Simulation summary

Task: estimate the r²SCAN+rVV10 result for Ca<sub>2</sub>IrB (R3m).
Answer: ε<sub>2</sub> at 0.5 eV excluding the intraband (Drude) term 82, ε<sub>2</sub> at 0.75 eV excluding the intraband (Drude) term 21, ε<sub>2</sub> at 1 eV excluding the intraband (Drude) term 10, ε<sub>2</sub> at 1.25 eV excluding the intraband (Drude) term 6.5, ε<sub>2</sub> at 1.5 eV excluding the intraband (Drude) term 5.7 and ε<sub>2</sub> at 2 eV excluding the intraband (Drude) term 7.5

Q: What does r2SCAN meta-GGA give for Fe<sub>4</sub>Pt<sub>5</sub>Cu (P4/mmm)?
A: The ε<sub>2</sub> at 0.5 eV excluding the intraband (Drude) term is 31, the ε<sub>2</sub> at 0.75 eV excluding the intraband (Drude) term is 23, the ε<sub>2</sub> at 1 eV excluding the intraband (Drude) term is 19, the ε<sub>2</sub> at 1.25 eV excluding the intraband (Drude) term is 22, the ε<sub>2</sub> at 1.5 eV excluding the intraband (Drude) term is 26 and the ε<sub>2</sub> at 2 eV excluding the intraband (Drude) term is 27.

Task: estimate the r2SCAN meta-GGA result for Ca<sub>2</sub>PtZn<sub>2</sub> (C2/c).
Answer: ε<sub>2</sub> at 3 eV excluding the intraband (Drude) term 6.4 and ε<sub>2</sub> at 5 eV excluding the intraband (Drude) term 5.0

Task: estimate the r2SCAN meta-GGA result for MgRu3B4 (Cmcm).
Answer: ε<sub>2</sub> at 0.5 eV excluding the intraband (Drude) term 30, ε<sub>2</sub> at 0.75 eV excluding the intraband (Drude) term 19, ε<sub>2</sub> at 1 eV excluding the intraband (Drude) term 12, ε<sub>2</sub> at 1.25 eV excluding the intraband (Drude) term 9.5, ε<sub>2</sub> at 1.5 eV excluding the intraband (Drude) term 14 and ε<sub>2</sub> at 2 eV excluding the intraband (Drude) term 17